Calculated properties

- KAg3CdC6N6 [P312], neutral H interstitial, 34-atom cell: mBEEF net spin moment of the cell 1 μB, largest spin moment on one atom 0.352 μB
- (101) tetragonal Al2 Fe1 Rh3 surface [P4/mmm, No. 123], 8.4 Å thick: GGA-PBEsol surface energy 2.68 J/m2
- monoclinic Al1 La3 Sn3 [C2/m, No. 12]: r²SCAN field gradient Vzz (Al) 0.66 ×10²¹ V/m², field gradient's asymmetry (Al) 0.43, quadrupole coupling size (Al) 2.32 MHz, highest NQR line (Al) 0.674 MHz
- rhombohedral Ag7 Cu1 F12 [R-3, No. 148]: r²SCAN calculated band gap 0.00 eV
- Mn2SnS4 [P2/m]: r²SCAN plasma frequency 2.11 eV, rms Fermi velocity 4.21 ×10⁵ m/s, resistivity times mean free path 52.9 ×10⁻¹⁶ Ω m², lowest plasma frequency 1.91 eV, highest plasma frequency 2.22 eV, resistivity times mean free path along best axis 47.0 ×10⁻¹⁶ Ω m²
- CuAl2-type Ta2Ni [I4/mcm]: EAM (force field) (remark: without LO-TO splitting) top optical phonon 301 cm-1
- tetragonal Al1 Ca2 Sr1 [P4/mmm, No. 123], neutral Sr monovacancy (V_Sr), 32-atom simulation cell, with respect to the elemental phases: GGA-PBEsol defect formation energy 0.69 eV
- Cu2InBSe4 [I-4], (101) surface: r²SCAN surface energy 0.31 J/m2